According to r2SCAN, Y₃Ru₂Ge₄ (yttrium ruthenium germanide) (#12) has an orbital-resolved DOS at E_F for Y 4d (eV⁻¹ per Y atom) of 0.48, an orbital-resolved DOS at E_F for Ru 4d (eV⁻¹ per Ru atom) of 0.72, an orbital-resolved DOS at E_F for Ge 4s (eV⁻¹ per Ge atom) of 0.028 and an orbital-resolved DOS at E_F for Ge 4p (eV⁻¹ per Ge atom) of 0.24. At the r2SCAN level, the Yb-Be compound YbBe₁₃ (#226) shows an orbital-resolved DOS at E_F for Yb 5d (eV⁻¹ per Yb atom) of 0.37 and an orbital-resolved DOS at E_F for Yb 4f (eV⁻¹ per Yb atom) of 0.90.